{"formula": "Ba9In3N2", "sg": "P6_3/mmc", "xc": "r²SCAN", "electrons per atom (filled shells, N 2p)": 4.7, "band centre from the Fermi level (filled shells, N 2p) [eV]": -2.13}
{"formula": "Hf2MoAl3", "sg": "R-3m", "xc": "r²SCAN", "electrons per atom (filled shells, Hf 5d)": 2.9, "band centre from the Fermi level (filled shells, Hf 5d) [eV]": -1.89, "electrons per atom (filled shells, Mo 4d)": 5.5, "band centre from the Fermi level (filled shells, Mo 4d) [eV]": -2.06, "electrons per atom (filled shells, Al 3p)": 2.3, "band centre from the Fermi level (filled shells, Al 3p) [eV]": -3.39}